K3Sb7O9S3 (P63) was studied in DFT (r2SCAN), where its DOS effective mass md* of the conduction band equals 2.5 mₑ, its conduction-band effective DOS at 300 K equals 9.9e+19 cm⁻³, its splitting between the lowest and second-lowest conduction bands equals 0.05 eV, its effective mass of holes equals 5.3 mₑ, its valence-band density-of-states effective mass equals 5.1 mₑ and its VB effective density of states at 300 K equals 2.9e+20 cm⁻³. Within DFT (r2SCAN), a-FeBP (atomic ratio Fe:B:P = 70:17:13) (remark: a learned potential made the glass) is found to have a gravimetric density of 6.985 g/cm3, an average coordination number of 11.8, an avg. bond length of 2.466 angstrom and a formation energy per atom (E_form) of -0.0819 eV per atom. Ho3Cu3AlSi2 (Amm2) was studied in DFT (r2SCAN), where its average vacancy-set energy equals 1.84 eV. Zn2AlO2(AsO4) (Pmn2_1) was studied in r²SCAN+rVV10, where its net spin moment equals 0.00 μB/atom. Ti2Mn3Ge (P6_3/mmc) was studied in r²SCAN + spin-orbit coupling, where its μ_orb of Ti (spins ∥ c) equals -0.009 Bohr magnetons. Within DFT (r2SCAN), monoclinic K3Fe(CN)6 (P2_1/c) is found to have a mean local plus induced spin moment per Fe atom of 1 Bohr magnetons. Y2GeO5 (C2/c) was studied in hybrid DFT (HSE06), where its high-frequency dielectric constant ε∞ equals 3.29, its index of refraction equals 1.81, its linear birefringence equals 0.022, its below-bandgap Fresnel reflectance equals 0.084 and its electronic polarizability equals 11.7 Å³ per formula unit. In experiments on Y2GeO5 (phase not stated), the refractive index is 1.848. Ti3Co4Cu (P4/mmm) was studied in DFT (r2SCAN), where its K0 equals 164 GPa.